Calculations on CsAgScCl6 (C2) with r2SCAN+rVV10 yield a cell volume V of 578.3 Å³, a number of atoms in the cell of 18 and a volume per atom of 32.13 Å³.
With r2SCAN, we obtain for SiSn (R-3m) a cell volume V (hexagonal axes) of 325.3 Å³, a number of formula units Z of 6 and a volume per atom of 27.11 Å³.
With r2SCANh, we obtain for TiCd8Sn4Ge3P16 (I-4) a cell volume V of 1532 Å³, a number of formula units Z of 2 and a volume per atom of 23.94 Å³.
With PET-OMAD-S (machine-learned potential), we obtain for MgHg2Zn2S5 (Imm2) a cell volume V of 443.4 Å³, a number of formula units Z of 2 and a volume per atom of 22.17 Å³.
With PBEsol, we obtain for cubic TaN a cell volume V (Z = 4) of 83.97 Å³.
Calculations on Hg2SeS (P-4m2) with LDA yield a cell volume V (4 atoms) of 103.2 Å³ and a volume per atom of 25.81 Å³.
Calculations on Ti2PtAl (P3m1) with PBEsol yield a cell volume V of 62.90 Å³ and a number of formula units Z of 1.
Calculations on LiMgSb (P63mc) with WC yield a cell volume V of 142.1 Å³ and a number of formula units Z of 2.
With PBE, we obtain for KLiTaNbO6 (C2) a cell volume V of 285.9 Å³ and a number of atoms in the cell of 20.
Calculations on Dy2S3 (Pnma) with vdW-DF3-opt2 yield a cell volume V (Z = 4) of 420.2 Å³.
Calculations on LiCa3OsO6 (R-3c) with HSE06+D3 yield a cell volume V (hexagonal axes) of 768.2 Å³ and a number of atoms in the cell of 66.
Calculations on Ta2Au3 (P4/nmm) with r2SCAN yield a cell volume V (Z = 2) of 173.9 Å³.
With PET-OMAD-S (machine-learned potential), we obtain for Sc3Zn4Al2 (C2/m) a cell volume V of 308.8 Å³ and a number of atoms in the cell of 18.
Calculations on ScZnAl (Imma) with r2SCAN yield a cell volume V of 206.5 Å³ and a number of atoms in the cell of 12.
Calculations on C7H3F2Sb (P21/m) with MACE-MPA-0+D3(BJ) (machine-learned potential) (remark: doubtful: it relaxed to a cell whose proportions differ from the given one's by over 8%) yield a cell volume V of 337.0 Å³, a number of atoms in the cell of 26 and a volume per atom of 12.96 Å³.
With MACE-MPA-0 (machine-learned potential), we obtain for ZrRh3B (Pm-3m) a cell volume V of 70.63 Å³ and a number of formula units Z of 1.
Calculations on SrAgO2 (P4/mmm) with SevenNet-l3i5 (machine-learned potential) yield a cell volume V (Z = 1) of 62.06 Å³ and a volume per atom of 15.52 Å³.
Calculations on BaReO3 (Pm-3m) with HSE06 yield a cell volume V of 65.60 Å³ and a number of atoms in the cell of 5.
Calculations on W5AuBi (I4/mmm) with r2SCAN yield a cell volume V (28 atoms) of 520.5 Å³.
Calculations on sphalerite (ZnS) with HSE06+D3 yield a cell volume V (8 atoms) of 153.9 Å³.
With r2SCAN, we obtain for Rb2Mg3PaF12 (R-3m) a cell volume V (hexagonal axes) of 786.8 Å³ and a number of atoms in the cell of 54.
Calculations on Sr4Sn5GeO16 (Cm) with r2SCANh yield a cell volume V of 771.7 Å³ and a number of formula units Z of 2.
Calculations on InGa3Al2N6 (P3m1) with PBE yield a cell volume V (Z = 1) of 144.6 Å³.
With r2SCAN, we obtain for LuCuO2 (R-3m) a cell volume V (hexagonal axes) of 175.3 Å³ and a number of formula units Z of 3.